DFT results

With r2SCAN, we obtain for Ca5Pt3 (I4/mcm, #140) a Fermi velocity of 4.75 10⁵ m/s.
Calculations on WNi4 (I4/m, #87) with r2SCAN yield a Fermi velocity of 2.28 10⁵ m/s.
Calculations on LuScIr (Pnma) with r2SCAN yield a Fermi velocity of 2.10 10⁵ m/s.